DFT results

r²SCAN run on AgHfO(PO4) (space group C2/c), (110) face, Ag (out of AgP) termination above O, P (out of AgP) and O finished: surface energy γ = 0.91 J m⁻²
r²SCAN run on CaGe3Se4 (space group Pm), (001) face finished: surface energy γ = 0.29 J m⁻²
r2SCAN+SOC run on CaScCu2Ge2 (space group P-3m1), (11-20) face, 6.3 Å slab (remark: doubtful: it includes the strain energy of another functional's geometry) finished: surface energy γ = 1.44 J m⁻²
r²SCAN run on SnGe7 (space group P-43m), (100) surface, ending in half a plane of Ge over 2 Ge and SnGe finished: surface energy γ = 1.02 J m⁻²
r2SCAN+rVV10 run on InAlP2 (space group P41212), (201) surface finished: surface energy γ = 0.81 J m⁻²
r²SCAN run on PbFCl-type NdSF, (001) face, S termination above Nd finished: surface energy γ = 0.60 J m⁻²
r²SCAN run on V6MnGa (space group R-3m), (01-18) face finished: surface energy γ = 2.43 J m⁻²
r2SCAN+rVV10 run on K3SbO (space group P3m1), (11-20) face finished: surface energy γ = 0.26 J m⁻²
r²SCAN run on Hf2NiGa3 (space group Cm), (11-2) face, NSP calculation finished: surface energy γ = 1.65 J m⁻²
r²SCAN run on BaRu3O9 (space group P2_1/m), (021) face finished: surface energy γ = 0.67 J m⁻²
PBEsol run on MgScRhZn (space group F-43m), (110) face, 11.3 Å slab finished: surface energy γ = 1.35 J m⁻²
r²SCAN run on BaPtAl (space group P-6m2), (0001) face finished: surface energy γ = 0.70 J m⁻²
PBEsol run on MgCeCu2 (space group P6_3/mmc), (10-10) face, 11.8 Å slab finished: surface energy γ = 1.57 J m⁻²
r²SCAN run on Nb8Os (space group I4/mmm), (332) face finished: surface energy γ = 2.68 J m⁻²
r²SCAN run on CaMgF4 (space group C2/c), (110) surface finished: surface energy γ = 0.72 J m⁻²
r²SCAN run on monoclinic CuNb2O6 (space group P21/c), (010) surface finished: surface energy γ = 0.87 J m⁻²
r²SCAN run on Ca2LaRh (space group Cmcm), (021) face, La termination above Rh finished: surface energy γ = 0.62 J m⁻²
r²SCAN run on HfAl2Ge (space group I4/mmm), (112) face, HfAl2Ge termination above HfAl2Ge finished: surface energy γ = 1.09 J m⁻²
r²SCAN run on α-Y2Si2O7 (space group P-1), (010) surface, ending in O (out of 3 O) over O, 2 O (out of 3 O) and Si finished: surface energy γ = 0.94 J m⁻²
r²SCAN run on ordered Hg0.5Cd0.25Zn0.25S (space group I-42m), (001) face finished: surface energy γ = 0.25 J m⁻²
PBEsol run on A15 trimolybdenum silicide (space group Pm-3n), (210) face finished: surface energy γ = 3.05 J m⁻²
r²SCAN run on Zn2SnSiN4 (space group Pmn21), (010) surface finished: surface energy γ = 1.21 J m⁻²
r²SCAN run on Nb5ReNi2B6 (space group Amm2), (013) face, NSP calculation finished: surface energy γ = 2.96 J m⁻²
r²SCAN run on TaW3 (space group Cmcm), (010) surface, ending in TaW3 over TaW3 finished: surface energy γ = 3.37 J m⁻²